{"formula": "La3Rh2Ga9", "sg": "Immm", "xc": "DFT-r2SCAN", "states at the Fermi level per eV per atom of its element (La 5d)": 0.43, "states at the Fermi level per eV per atom of its element (La 4f)": 0.061, "states at the Fermi level per eV per atom of its element (Rh 4d)": 0.65, "states at the Fermi level per eV per atom of its element (Ga 4s)": 0.020, "states at the Fermi level per eV per atom of its element (Ga 4p)": 0.19}
{"formula": "Ti5Zn4Ga intermetallic", "sg": "P4/mmm", "xc": "DFT-r2SCAN", "reflectance (450 nm) [%]": 49, "reflectance (550 nm) [%]": 50, "reflectance (633 nm) [%]": 52, "reflectance (650 nm) [%]": 52}
{"formula": "Sc3Pd2Ga7 intermetallic", "sg": "Cmmm", "xc": "DFT-r2SCAN", "field gradient Vzz (Pd) [×10²¹ V/m²]": -4.29, "field gradient's asymmetry (Pd)": 0.01, "quadrupole coupling size (Pd) [MHz]": 68.5, "highest NQR line (Pd) [MHz]": 20.5}
{"formula": "Y2ZrGaN", "sg": "P4/mmm", "xc": "DFT-r2SCAN", "electrons per atom (filled shells, Y 4d)": 1.9, "band centre from the Fermi level (filled shells, Y 4d) [eV]": -2.37, "electrons per atom (filled shells, Zr 4d)": 2.8, "band centre from the Fermi level (filled shells, Zr 4d) [eV]": -2.06, "electrons per atom (filled shells, Ga 4s)": 1.2, "band centre from the Fermi level (filled shells, Ga 4s) [eV]": -6.50}